DFT results

## K2Mg3SiAs4 (C222)
r²SCAN+rVV10 results
electron mass (along a): 0.34 m_e
electron mass (along c): 0.34 m_e
electron mass (along b): 1.7 m_e

## PbGa2S4 (Fddd)
DFT-r2SCAN results
electron mass (along c): 0.43 m_e
electron mass (along b): 1.0 m_e
electron mass (along a): 1.6 m_e

## Sr3SeO6 (P21/c)
DFT-r2SCAN results
electron mass (along b): 0.77 m_e
electron mass (normal to the ab plane): 0.80 m_e
electron mass (along a): 0.90 m_e

## Rb2PaTaO6 (P4mm)
DFT-r2SCAN results
electron mass (in the ab plane): 25 m_e
electron mass (along c): 24 m_e

## tetragonal Nb4Co5Bi5 (I-4)
DFT-r2SCAN results
electron mass (in the ab plane): 2.2 m_e
electron mass (along c): 1.6 m_e

## Ca3V2O7 (Cm)
r²SCAN+U results
electron mass (at 43° from the normal to the ab plane): 2.0 m_e
electron mass (along b): 2.9 m_e
electron mass (at 43° from a): 22 m_e

## TaWO4 (Cmmm)
r²SCAN+U results
electron mass (along b): 0.52 m_e
electron mass (along c): 0.60 m_e

## monoclinic Ca3Ce2ThAs6 (C2/m)
r²SCAN+rVV10 results
electron mass (at 9° from the normal to the ab plane): 46 m_e

## monoclinic K2Co(C2O4)2·6H2O (P21/c)
r²SCAN+U+rVV10 results
electron mass (along b): 2.8 m_e
electron mass (along a): 3.1 m_e

## rhombohedral NaNpSe2 (R-3m)
r²SCAN+rVV10 results
electron mass (in the ab plane): 0.34 m_e
electron mass (along c): 0.64 m_e

## alpha-NaOH (Cmcm)
r²SCAN+rVV10 results
electron mass (along c): 0.48 m_e
electron mass (along a): 0.49 m_e
electron mass (along b): 0.57 m_e

## monoclinic Rb2NpPu2Se6 (C2/m)
r²SCAN+rVV10 results
electron mass (along b): 4.0 m_e
electron mass (along a): 4.6 m_e

## orthorhombic H4N2SO2 (Fdd2)
r²SCAN+rVV10 results
electron mass (along a): 0.51 m_e
electron mass (along c): 0.54 m_e
electron mass (along b): 0.55 m_e

## Tl3CuMn2Cl8 (P-3m1)
r²SCAN+U+rVV10 results
electron mass (in the ab plane): 1.4 m_e
electron mass (along c): 1.0 m_e

## orthorhombic Li2AgIBr2 (Cmc21)
r²SCAN+rVV10 results
electron mass (along c): 0.35 m_e
electron mass (along b): 0.37 m_e
electron mass (along a): 0.41 m_e

## triclinic CoI2·2H2O (P-1)
r²SCAN+U+rVV10 results
electron mass (at 2° from a): 12 m_e
electron mass (at 5° from b): 20 m_e

## orthorhombic YAuO3 (Pbcm)
DFT-r2SCAN results
electron mass (along c): 1.0 m_e
electron mass (along b): 5.0 m_e
electron mass (along a): 9.7 m_e

## Ba2ScV3O11 (P21/c)
DFT-r2SCAN results
electron mass (along b): 3.8 m_e
electron mass (at 2° from c): 9.2 m_e
electron mass (at 2° from the normal to the bc plane): 19 m_e

## Dy2SnS5 (Pbam)
DFT-r2SCAN results
electron mass (along c): 0.20 m_e
electron mass (along b): 0.23 m_e
electron mass (along a): 0.55 m_e

## monoclinic C4H12N2O6V2 (P21/c)
r²SCAN+U+rVV10 results
electron mass (along c): 1.8 m_e

## tetragonal Rb2AgMg2F7 (I4/mmm)
DFT-r2SCAN results
electron mass (in the ab plane): 0.65 m_e
electron mass (along c): 1.6 m_e

## SrYAgSe3 (P21/m)
r²SCAN+rVV10 results
electron mass (along b): 0.32 m_e
electron mass (at 5° from a): 0.34 m_e
electron mass (at 5° from the normal to the ab plane): 2.1 m_e

## monoclinic Pd2V2O7 (C2/c)
DFT-r2SCAN results
electron mass (at 8° from c): 1.1 m_e
electron mass (along b): 2.2 m_e
electron mass (at 8° from the normal to the bc plane): 4.7 m_e

## monoclinic Ba3CaP2Cl2 (Cm)
r²SCAN+rVV10 results
electron mass (at 20° from the normal to the ab plane): 0.57 m_e
electron mass (across that direction): 0.47 m_e